With HSE06+D3, we obtain for rhombohedral CdGaAsS [R3m] a volume of the conventional unit cell (hexagonal axes, 12 atoms) of 277.6 Å³ and a volume per atom of 23.13 Å³.
With PBE, we obtain for monoclinic InCu7O4 [C2/m] a cell volume of 353.4 Å³ and a number of formula units Z of 2.